DFT results

Formula, Space group, Functional, Remark, Result
Ga2TiO5, P21, r²SCAN, signs depend on the cell's orientation, piezoelectric coefficient e14 0.05 C m⁻²; piezoelectric coefficient e16 0.09 C m⁻²; piezoelectric coefficient e21 -0.59 C m⁻²; piezoelectric coefficient e22 -0.18 C m⁻²; piezoelectric coefficient e23 0.41 C m⁻²; piezoelectric coefficient e25 -0.41 C m⁻²
Ni2(O3)(SO4), Pmn21, r2SCAN+U and HSE06, signs depend on the cell's orientation, piezoelectric coefficient e15 -0.67 C m⁻²; piezoelectric coefficient e24 -0.34 C m⁻²; piezoelectric coefficient e31 -0.39 C m⁻²; piezoelectric coefficient e32 0.04 C m⁻²; piezoelectric coefficient e33 -0.40 C m⁻²
ordered Mg0.2Cd0.8Te, No. 160, r2SCAN+rVV10 and r2SCAN, signs depend on the cell's orientation, piezoelectric coefficient e15 0.05 C m⁻²; piezoelectric coefficient e22 0.09 C m⁻²; piezoelectric coefficient e31 0.06 C m⁻²; piezoelectric coefficient e33 -0.13 C m⁻²
BaAg2SnTeS3, P1, r2SCAN+rVV10 and r2SCAN, signs depend on the cell's orientation, piezoelectric coefficient e21 0.02 C m⁻²; piezoelectric coefficient e22 -0.48 C m⁻²; piezoelectric coefficient e23 0.17 C m⁻²; piezoelectric coefficient e24 0.09 C m⁻²; piezoelectric coefficient e25 0.07 C m⁻²; piezoelectric coefficient e26 0.29 C m⁻²
BaTaV2O8, No. 1, r2SCAN+U and HSE06, signs depend on the cell's orientation, piezoelectric coefficient e11 1.12 C m⁻²; piezoelectric coefficient e12 -0.77 C m⁻²; piezoelectric coefficient e13 0.12 C m⁻²; piezoelectric coefficient e14 0.12 C m⁻²; piezoelectric coefficient e15 1.44 C m⁻²; piezoelectric coefficient e16 -1.47 C m⁻²
SrCa3Cu2O6, Cm, r2SCAN and HSE06, signs depend on the cell's orientation, piezoelectric coefficient e31 0.03 C m⁻²; piezoelectric coefficient e32 -0.02 C m⁻²; piezoelectric coefficient e33 -0.01 C m⁻²; piezoelectric coefficient e35 -0.08 C m⁻²
Sn2B2O5, No. 1, r²SCAN, signs depend on the cell's orientation, piezoelectric coefficient e31 -0.03 C m⁻²; piezoelectric coefficient e32 -0.11 C m⁻²; piezoelectric coefficient e33 0.10 C m⁻²; piezoelectric coefficient e34 0.16 C m⁻²; piezoelectric coefficient e35 -0.19 C m⁻²; piezoelectric coefficient e36 -0.15 C m⁻²
BaAg2HfS4, I222, r2SCAN+rVV10 and r2SCAN, signs depend on the cell's orientation, piezoelectric coefficient e14 0.12 C m⁻²; piezoelectric coefficient e25 0.24 C m⁻²; piezoelectric coefficient e36 0.12 C m⁻²
BiRhSe, No. 198, r²SCAN, signs depend on the cell's orientation, piezoelectric coefficient e14 -0.20 C m⁻²
BaPt2S3, No. 92, r²SCAN, signs depend on the cell's orientation, piezoelectric coefficient e14 0.00 C m⁻²
cation-ordered orthorhombic zinc titanium nitride, -, r²SCAN, signs depend on the cell's orientation, piezoelectric coefficient e15 -0.05 C m⁻²; piezoelectric coefficient e24 0.00 C m⁻²; piezoelectric coefficient e31 0.30 C m⁻²; piezoelectric coefficient e32 0.16 C m⁻²; piezoelectric coefficient e33 -0.89 C m⁻²
YAgTeSe, No. 4, r2SCAN+rVV10 and r2SCAN, signs depend on the cell's orientation, piezoelectric coefficient e14 0.48 C m⁻²; piezoelectric coefficient e16 -0.04 C m⁻²; piezoelectric coefficient e21 -0.05 C m⁻²; piezoelectric coefficient e22 -0.04 C m⁻²; piezoelectric coefficient e23 0.23 C m⁻²; piezoelectric coefficient e25 0.00 C m⁻²
In2Te2S, Imm2, r2SCAN+rVV10 and r2SCAN, signs depend on the cell's orientation, piezoelectric coefficient e15 -0.05 C m⁻²; piezoelectric coefficient e24 0.40 C m⁻²; piezoelectric coefficient e31 0.01 C m⁻²; piezoelectric coefficient e32 0.15 C m⁻²; piezoelectric coefficient e33 0.12 C m⁻²
Ga2Se2S, Cc, r²SCAN, signs depend on the cell's orientation, piezoelectric coefficient e11 0.17 C m⁻²; piezoelectric coefficient e12 0.04 C m⁻²; piezoelectric coefficient e13 -0.06 C m⁻²; piezoelectric coefficient e15 0.07 C m⁻²; piezoelectric coefficient e24 0.09 C m⁻²; piezoelectric coefficient e26 0.05 C m⁻²
CaLaAl3O7, P21, r²SCAN, signs depend on the cell's orientation, piezoelectric coefficient e14 -0.01 C m⁻²; piezoelectric coefficient e16 0.13 C m⁻²; piezoelectric coefficient e21 0.15 C m⁻²; piezoelectric coefficient e22 0.25 C m⁻²; piezoelectric coefficient e23 -0.20 C m⁻²; piezoelectric coefficient e25 -0.36 C m⁻²
ZnIn2Te3S, P1, r2SCAN+rVV10 and r2SCAN, signs depend on the cell's orientation, piezoelectric coefficient e31 0.04 C m⁻²; piezoelectric coefficient e32 -0.03 C m⁻²; piezoelectric coefficient e33 -0.04 C m⁻²; piezoelectric coefficient e34 0.01 C m⁻²; piezoelectric coefficient e35 0.02 C m⁻²; piezoelectric coefficient e36 0.17 C m⁻²